DFT results

monoclinic Tl₂Ag₂NpSe₄ (space group C2/m) by r²SCAN+rVV10 shifted to the HSE06 gap -> theoretical absorption edge offset above E_g 0.29 eV, E_onset (direct absorption, α = 10/μm) 2.12 eV, direct optical absorption coefficient α at λ = 589 nm 9.5 per μm, theoretical maximum power conversion efficiency of a 0.5 μm thick solar cell from direct absorption 22.5 %
monoclinic Bi₃FeO₇ (space group P2₁) by r²SCAN+U shifted to the HSE06 gap -> theoretical absorption edge offset above E_g 0.24 eV, E_onset (direct absorption, α = 10/μm) 1.98 eV, direct optical absorption coefficient α at λ = 589 nm 15 per μm, theoretical maximum power conversion efficiency of a 0.5 μm thick solar cell from direct absorption 26.1 %
tetragonal Bi₄Ti₃O₁₂ by r²SCAN shifted to the HSE06 gap + spin-orbit coupling -> theoretical absorption edge offset above E_g 1.11 eV, E_onset (direct absorption, α = 10/μm) 3.78 eV, direct optical absorption coefficient α at λ = 589 nm 0.00 per μm, theoretical maximum power conversion efficiency of a 0.5 μm thick solar cell from direct absorption 1.2 %
tetragonal K₂OsO₂(OH)₄ (space group I4/mmm) by r²SCAN shifted to the HSE06 gap -> theoretical absorption edge offset above E_g 0.03 eV, E_onset (direct absorption, α = 10/μm) 2.13 eV, direct optical absorption coefficient α at λ = 589 nm 8.1 per μm, theoretical maximum power conversion efficiency of a 0.5 μm thick solar cell from direct absorption 20.6 %
rhombohedral Rb₂RhTe₃O₁₂ (space group R3̄m) by r²SCAN shifted to the HSE06 gap -> theoretical absorption edge offset above E_g 0.17 eV, E_onset (direct absorption, α = 10/μm) 1.85 eV, theoretical maximum power conversion efficiency of a 0.5 μm thick solar cell from direct absorption 20.2 %
monoclinic Ta₃SCl₇ (space group Cm) by r²SCAN+rVV10 shifted to the HSE06 gap -> theoretical absorption edge offset above E_g 0.02 eV, E_onset (direct absorption, α = 10/μm) 1.82 eV, direct optical absorption coefficient α at λ = 589 nm 12 per μm, theoretical maximum power conversion efficiency of a 0.5 μm thick solar cell from direct absorption 22.3 %
tetragonal HfZr₂Ni₄Bi₂Sb₂ (space group I4̄2m) by r²SCAN shifted to the HSE06 gap -> theoretical absorption edge offset above E_g 0.57 eV, E_onset (direct absorption, α = 10/μm) 1.61 eV, direct optical absorption coefficient α at λ = 589 nm 43 per μm, theoretical maximum power conversion efficiency of a 0.5 μm thick solar cell from direct absorption 15.5 %
Pb2AuI7 (space group P-1) by r²SCAN+rVV10 shifted to the HSE06 gap -> theoretical absorption edge offset above E_g 0.11 eV, E_onset (direct absorption, α = 10/μm) 1.58 eV, direct optical absorption coefficient α at λ = 589 nm 16 per μm, theoretical maximum power conversion efficiency of a 0.5 μm thick solar cell from direct absorption 28.9 %
orthorhombic CsMg₂Zn₂P₃ (space group Pmmm) by r²SCAN shifted to the HSE06 gap -> theoretical absorption edge offset above E_g 0.14 eV, E_onset (direct absorption, α = 10/μm) 3.08 eV, direct optical absorption coefficient α at λ = 589 nm 2.1 per μm, theoretical maximum power conversion efficiency of a 0.5 μm thick solar cell from direct absorption 22.2 %
Fe2As3P (space group Pm) by r²SCAN shifted to the HSE06 gap -> theoretical absorption edge offset above E_g 0.55 eV, E_onset (direct absorption, α = 10/μm) 2.13 eV, direct optical absorption coefficient α at λ = 589 nm 8.4 per μm, theoretical maximum power conversion efficiency of a 0.5 μm thick solar cell from direct absorption 16.8 %
triclinic C₁₂H₁₆N₂O₄ (space group P1̄) by r²SCAN+rVV10 shifted to the HSE06 gap -> theoretical absorption edge offset above E_g 0.08 eV, E_onset (direct absorption, α = 10/μm) 2.73 eV, direct optical absorption coefficient α at λ = 589 nm 0.00 per μm, theoretical maximum power conversion efficiency of a 0.5 μm thick solar cell from direct absorption 8.1 %
Ba4P3 (space group Pbam) by r²SCAN+rVV10 shifted to the HSE06 gap -> theoretical absorption edge offset above E_g 0.46 eV, E_onset (direct absorption, α = 10/μm) 2.32 eV, direct optical absorption coefficient α at λ = 589 nm 3.4 per μm, theoretical maximum power conversion efficiency of a 0.5 μm thick solar cell from direct absorption 19.3 %